Ag₃CsNa₂Sb₂ (space group R3̄m), temperature: 300
functional: r2SCAN+rVV10
lattice contribution to the thermal conductivity at 300 K, maximized over direction (Boltzmann equation, r2SCAN functional): 0.75 W/(m K)
lowest principal lattice thermal conductivity at 300 K from the phonon Boltzmann equation with r2SCAN force constants: 0.62 W/(m K)
ratio of κ_L in the most conductive direction to that in the least conductive at 300 K (Boltzmann transport, r²SCAN): 1.20
isotropic average of the lattice thermal conductivity tensor at 300 K without isotopic disorder (phonon Boltzmann equation, r2SCAN meta-GGA): 0.71 W/(m K)
average frequency-normalised phonon broadening at 300 K from r2SCAN including dispersion interactions: 5.1 %
off-diagonal share of the phonon thermal conductivity at 300 K (r2SCAN including dispersion interactions): 15 %

Ca3Bi2 (space group P-3m1), temperature: 300
functional: r2SCAN
lattice contribution to the thermal conductivity at 300 K, maximized over direction (Boltzmann equation, r2SCAN functional): 2.09 W/(m K)
lowest principal lattice thermal conductivity at 300 K from the phonon Boltzmann equation with r2SCAN force constants: 1.73 W/(m K)
ratio of κ_L in the most conductive direction to that in the least conductive at 300 K (Boltzmann transport, r²SCAN): 1.21
isotropic average of the lattice thermal conductivity tensor at 300 K without isotopic disorder (phonon Boltzmann equation, r2SCAN meta-GGA): 1.86 W/(m K)
average relative linewidth ⟨Γ/ω⟩ at 300 K from the r2SCAN phonon Boltzmann equation: 3.4 %
mean free path above which phonons carry half of the heat at 300 K (Boltzmann transport, r²SCAN): 32.7 nm

barium zirconium borate (space group R3̄), temperature: 300
functional: r2SCAN
lattice contribution to the thermal conductivity at 300 K, maximized over direction (Boltzmann equation, r2SCAN functional): 2.54 W/(m K)
lowest principal lattice thermal conductivity at 300 K from the phonon Boltzmann equation with r2SCAN force constants: 1.24 W/(m K)
ratio of κ_L in the most conductive direction to that in the least conductive at 300 K (Boltzmann transport, r²SCAN): 2.05
isotropic average of the lattice thermal conductivity tensor at 300 K without isotopic disorder (phonon Boltzmann equation, r2SCAN meta-GGA): 2.14 W/(m K)
average relative linewidth ⟨Γ/ω⟩ at 300 K from the r2SCAN phonon Boltzmann equation: 5.3 %

Li₄O₃ (space group C2/m), temperature: 300
functional: r2SCAN
lattice contribution to the thermal conductivity at 300 K, maximized over direction (Boltzmann equation, r2SCAN functional): 8.55 W/(m K)
isotropic average of the lattice thermal conductivity tensor at 300 K without isotopic disorder (phonon Boltzmann equation, r2SCAN meta-GGA): 6.91 W/(m K)
relative weight of four-phonon processes in the scattering of heat-conducting phonons at 300 K (r2SCAN Boltzmann transport): 12 %
mean free path above which phonons carry half of the heat at 300 K (Boltzmann transport, r²SCAN): 10.4 nm

lithium tungstate-I, temperature: 300
functional: r2SCAN
lattice contribution to the thermal conductivity at 300 K, maximized over direction (Boltzmann equation, r2SCAN functional): 3.94 W/(m K)
isotropic average of the lattice thermal conductivity tensor at 300 K without isotopic disorder (phonon Boltzmann equation, r2SCAN meta-GGA): 3.39 W/(m K)
relative weight of four-phonon processes in the scattering of heat-conducting phonons at 300 K (r2SCAN Boltzmann transport): 16 %
mean free path above which phonons carry half of the heat at 300 K (Boltzmann transport, r²SCAN): 53.5 nm
r2SCAN-BTE κ_l ∥ a at 300 K: 3.08 W/(m K)
lattice thermal conductivity along the b axis at 300 K (BTE, r2SCAN): 3.08 W/(m K)

As₃LiSi₂ (space group Cmc2₁), temperature: 300, grain: 50
functional: r2SCAN
lattice contribution to the thermal conductivity at 300 K, maximized over direction (Boltzmann equation, r2SCAN functional): 16.12 W/(m K)
isotropic average of the lattice thermal conductivity tensor at 300 K without isotopic disorder (phonon Boltzmann equation, r2SCAN meta-GGA): 15.28 W/(m K)
relative weight of four-phonon processes in the scattering of heat-conducting phonons at 300 K (r2SCAN Boltzmann transport): 14 %
mean free path above which phonons carry half of the heat at 300 K (Boltzmann transport, r²SCAN): 98.8 nm
r2SCAN-BTE κ_l ∥ a at 300 K: 14.66 W/(m K)
lattice thermal conductivity along the b axis at 300 K (BTE, r2SCAN): 14.70 W/(m K)

Na2Zn5Sc2S9 (space group P3m1), temperature: 300
functional: r2SCAN
lattice contribution to the thermal conductivity at 300 K, maximized over direction (Boltzmann equation, r2SCAN functional): 7.34 W/(m K)
lattice thermal conductivity along the least conductive direction at 300 K (r2SCAN): 1.94 W/(m K)
maximum-to-minimum directional phonon thermal conductivity ratio at 300 K from the r²SCAN functional: 3.8
isotropic average of the lattice thermal conductivity tensor at 300 K without isotopic disorder (phonon Boltzmann equation, r2SCAN meta-GGA): 5.71 W/(m K)
mean phonon Γ/ω (r2SCAN, 300 K): 1.6 %
ratio of coherence conductivity κ_c to total lattice thermal conductivity κ_L at 300 K (BTE with the r2SCAN functional): 4 %

AgDy₃Se₇Si (space group P6₃), temperature: 300
functional: r2SCAN+rVV10
lattice contribution to the thermal conductivity at 300 K, maximized over direction (Boltzmann equation, r2SCAN functional): 1.57 W/(m K)
isotropic average of the lattice thermal conductivity tensor at 300 K without isotopic disorder (phonon Boltzmann equation, r2SCAN meta-GGA): 1.14 W/(m K)
relative weight of four-phonon processes in the scattering of heat-conducting phonons at 300 K (r2SCAN Boltzmann transport): 8 %
mean free path above which phonons carry half of the heat at 300 K (Boltzmann transport, r²SCAN): 15.7 nm
r2SCAN-BTE κ_l ∥ a at 300 K: 0.90 W/(m K)
lattice thermal conductivity along the b axis at 300 K (BTE, r2SCAN): 0.90 W/(m K)

spinel zinc rhodium oxide, temperature: 300, grain: 20
functional: r2SCAN
lattice contribution to the thermal conductivity at 300 K, maximized over direction (Boltzmann equation, r2SCAN functional): 52.66 W/(m K)
isotropic average of the lattice thermal conductivity tensor at 300 K without isotopic disorder (phonon Boltzmann equation, r2SCAN meta-GGA): 54.88 W/(m K)
relative weight of four-phonon processes in the scattering of heat-conducting phonons at 300 K (r2SCAN Boltzmann transport): 6 %
mean free path above which phonons carry half of the heat at 300 K (Boltzmann transport, r²SCAN): 178.2 nm

AlCOSc (space group P3m1), temperature: 300
functional: r2SCAN
lattice contribution to the thermal conductivity at 300 K, maximized over direction (Boltzmann equation, r2SCAN functional): 29.94 W/(m K)
isotropic average of the lattice thermal conductivity tensor at 300 K without isotopic disorder (phonon Boltzmann equation, r2SCAN meta-GGA): 29.31 W/(m K)
relative weight of four-phonon processes in the scattering of heat-conducting phonons at 300 K (r2SCAN Boltzmann transport): 4 %
mean free path above which phonons carry half of the heat at 300 K (Boltzmann transport, r²SCAN): 58.3 nm

GaKO₄Sn (space group P2₁/m), temperature: 300
functional: r2SCAN
lattice contribution to the thermal conductivity at 300 K, maximized over direction (Boltzmann equation, r2SCAN functional): 6.70 W/(m K)
isotropic average of the lattice thermal conductivity tensor at 300 K without isotopic disorder (phonon Boltzmann equation, r2SCAN meta-GGA): 5.29 W/(m K)
relative weight of four-phonon processes in the scattering of heat-conducting phonons at 300 K (r2SCAN Boltzmann transport): 8 %
mean free path above which phonons carry half of the heat at 300 K (Boltzmann transport, r²SCAN): 20.1 nm

BaCsI₃ (space group Pnma), temperature: 300
functional: r2SCAN+rVV10
lattice contribution to the thermal conductivity at 300 K, maximized over direction (Boltzmann equation, r2SCAN functional): 0.52 W/(m K)
lowest principal lattice thermal conductivity at 300 K from the phonon Boltzmann equation with r2SCAN force constants: 0.47 W/(m K)
ratio of κ_L in the most conductive direction to that in the least conductive at 300 K (Boltzmann transport, r²SCAN): 1.11
isotropic average of the lattice thermal conductivity tensor at 300 K without isotopic disorder (phonon Boltzmann equation, r2SCAN meta-GGA): 0.49 W/(m K)
average frequency-normalised phonon broadening at 300 K from r2SCAN including dispersion interactions: 3.9 %
off-diagonal share of the phonon thermal conductivity at 300 K (r2SCAN including dispersion interactions): 25 %